r2SCAN+DMFT at 600 K with a fixed double counting, paramagnetic predicts that W3Mn3C (Fd-3m, No. 227) has a DMFT spectral gap in the paramagnetic state of 0.0 eV, a largest equal-time local moment along one axis in DMFT of 2.14 μ_B and a largest screened local moment along one axis from paramagnetic DMFT of 0.66 μ_B.
PBEsol+DMFT at 600 K with a fixed double counting, paramagnetic predicts that FeIr4 (I4/m, No. 87) has a DMFT spectral gap in the paramagnetic state of 0.0 eV, a mass renormalisation factor within DMFT of 2.11, a Sommerfeld coefficient γ per formula unit from DMFT of 31.0 mJ/(mol K²), a largest equal-time local moment along one axis in DMFT of 2.34 μ_B and a largest screened local moment along one axis from paramagnetic DMFT of 1.65 μ_B.
PBEsol+DMFT at 600 K with a fixed double counting, paramagnetic predicts that Ti6Mn9Ga2Si (P-3m1) (double counting: fixed, bands: pbesol, kelvin: 600) has a DMFT spectral gap in the paramagnetic state of 0.0 eV, a mass renormalisation factor within DMFT of 2.00, a Sommerfeld coefficient γ per formula unit from DMFT of 104.2 mJ/(mol K²), a largest screened local moment along one axis from paramagnetic DMFT of 1.03 μ_B and a largest equal-time local moment along one axis in DMFT of 2.33 μ_B.
r2SCAN+DMFT at 600 K with a fixed double counting, paramagnetic gives Ta3NiB3 (Cmcm, No. 63) a DMFT spectral gap in the paramagnetic state of 0.0 eV and a mass renormalisation factor within DMFT of 1.08.
PBEsol+DMFT at 600 K with a fixed double counting, paramagnetic gives V3CSb (Cmcm, No. 63) a DMFT spectral gap in the paramagnetic state of 0.0 eV, a mass renormalisation factor within DMFT of 1.33, a Sommerfeld coefficient γ per formula unit from DMFT of 15.2 mJ/(mol K²), a largest equal-time local moment along one axis in DMFT of 1.88 μ_B and a largest screened local moment along one axis from paramagnetic DMFT of 0.34 μ_B.
r2SCAN+DMFT at 600 K with a fixed double counting, paramagnetic gives Ni4Pd11ZnSe2 (P4/mmm, No. 123) (double counting: fixed, bands: r2scan, kelvin: 600) a DMFT spectral gap in the paramagnetic state of 0.0 eV.
PBEsol+DMFT at 600 K with a fixed double counting, paramagnetic gives ScTaC2 (I4_1/amd, No. 141) a DMFT spectral gap in the paramagnetic state of 0.0 eV, a mass renormalisation factor within DMFT of 1.01, a Sommerfeld coefficient γ per formula unit from DMFT of 1.4 mJ/(mol K²), a largest equal-time local moment along one axis in DMFT of 1.60 μ_B and a largest screened local moment along one axis from paramagnetic DMFT of 0.00 μ_B.
r2SCAN+DMFT at 600 K with a fixed double counting, paramagnetic predicts that MoFeGe (Pnma) (double counting: fixed, bands: r2scan, kelvin: 600) has a DMFT spectral gap in the paramagnetic state of 0.0 eV, a largest screened local moment along one axis from paramagnetic DMFT of 1.40 μ_B and a largest equal-time local moment along one axis in DMFT of 2.14 μ_B.
PBEsol+DMFT at 600 K with a fixed double counting, paramagnetic gives Ti5Ge4 (Pnma, No. 62) a DMFT spectral gap in the paramagnetic state of 0.0 eV, a mass renormalisation factor within DMFT of 1.20, a Sommerfeld coefficient γ per formula unit from DMFT of 14.3 mJ/(mol K²), a largest equal-time local moment along one axis in DMFT of 1.65 μ_B and a largest screened local moment along one axis from paramagnetic DMFT of 0.10 μ_B.
r2SCAN+DMFT at 600 K with a fixed double counting, paramagnetic predicts that YNiAl5 (Cmcm, No. 63) (double counting: fixed, bands: r2scan, kelvin: 600) has a DMFT spectral gap in the paramagnetic state of 0.0 eV, a mass renormalisation factor within DMFT of 1.02, a Sommerfeld coefficient γ per formula unit from DMFT of 8.8 mJ/(mol K²), a largest screened local moment along one axis from paramagnetic DMFT of 0.01 μ_B and a largest equal-time local moment along one axis in DMFT of 0.91 μ_B.
r2SCAN+DMFT at 600 K with a fixed double counting, paramagnetic gives Ti12Mn12N5 (F-43m, No. 216) (double counting: fixed, bands: r2scan, kelvin: 600) a DMFT spectral gap in the paramagnetic state of 0.0 eV, a largest screened local moment along one axis from paramagnetic DMFT of 1.13 μ_B and a largest equal-time local moment along one axis in DMFT of 2.35 μ_B.
PBEsol+DMFT at 600 K with U = 5.7 eV, J = 0.45 eV and a fixed double counting, paramagnetic predicts that Mg2CrTiN4 (C2/m, No. 12) (u: 5.7, j: 0.45, double counting: fixed, bands: pbesol, kelvin: 600) has a DMFT spectral gap in the paramagnetic state of 0.0 eV, a mass renormalisation factor within DMFT of 2.06, a Sommerfeld coefficient γ per formula unit from DMFT of 11.7 mJ/(mol K²), a largest screened local moment along one axis from paramagnetic DMFT of 1.09 μ_B and a largest equal-time local moment along one axis in DMFT of 2.05 μ_B.
r2SCAN+DMFT at 600 K with a fixed double counting, paramagnetic predicts that NbFeSn (F-43m, No. 216) (double counting: fixed, kelvin: 600) has a DMFT spectral gap in the paramagnetic state of 0.0 eV, a largest screened local moment along one axis from paramagnetic DMFT of 1.00 μ_B and a largest equal-time local moment along one axis in DMFT of 1.91 μ_B.
r2SCAN+DMFT at 600 K with a fixed double counting, paramagnetic gives Co3Ni4 (Cmcm, No. 63) a DMFT spectral gap in the paramagnetic state of 0.0 eV.
PBEsol+DMFT at 600 K with a fixed double counting, paramagnetic gives Fe3Co4Ga (P4/mmm, No. 123) a DMFT spectral gap in the paramagnetic state of 0.0 eV, a largest equal-time local moment along one axis in DMFT of 2.74 μ_B and a largest screened local moment along one axis from paramagnetic DMFT of 2.50 μ_B.
PBEsol+DMFT at 600 K with a fixed double counting, paramagnetic gives BaNi2Ga5 (Immm) a DMFT spectral gap in the paramagnetic state of 0.0 eV, a mass renormalisation factor within DMFT of 1.09, a Sommerfeld coefficient γ per formula unit from DMFT of 6.3 mJ/(mol K²), a largest equal-time local moment along one axis in DMFT of 0.97 μ_B and a largest screened local moment along one axis from paramagnetic DMFT of 0.04 μ_B.